1. monoclinic C<sub>2</sub>H<sub>4</sub>N<sub>8</sub>O<sub>2</sub>Rb<sub>2</sub> (space group P2<sub>1</sub>/c), p-type transport: HSE06+SOC thermopower at 300 K for a doping level of 1e+18 cm⁻³ 725 μV/K, thermopower at 300 K for a doping level of 1e+19 cm⁻³ 526 μV/K, thermopower at 300 K for a doping level of 1e+20 cm⁻³ 327 μV/K, thermopower at 300 K for a doping level of 1e+21 cm⁻³ 117 μV/K
2. monoclinic CdN<sub>2</sub>H<sub>6</sub>F<sub>2</sub> (space group C2/m): r2SCAN+rVV10 energy above the convex hull 0.0 meV atom⁻¹, cohesive energy 3.42 eV/atom, density ρ 3.27 g/cc
3. monoclinic P<sub>4</sub>O<sub>6</sub> (space group P2<sub>1</sub>/m): r2SCAN+rVV10 shifted to the HSE06 gap index of refraction at 589 nm for light polarized 7° from the c-axis 1.78, refractive index n<sub>b</sub> at 589 nm 1.79, principal refractive index at 589 nm (axis close to the bc-plane normal) 1.93
4. hexagonal PmI<sub>3</sub> (space group P6<sub>3</sub>/mmc): r2SCAN+rVV10 density ρ 4.41 g/cc, energy relative to competing phases 109 meV atom⁻¹